Calculated properties

Calculations on the crystalline MoScN2/Al2O3 interface, with 2 interfacial O atoms per nm² with r²SCAN with HSE06 band edges (remark: a learned potential made the glass; doubtful) yield a p-type barrier height of 3.451 eV.

Calculations on VTiSiC3 (space group P3m1) (at 1.5 GPa) with PET-OMat-S (machine-learned potential) yield an average volume per atom of 11.7 A^3/atom.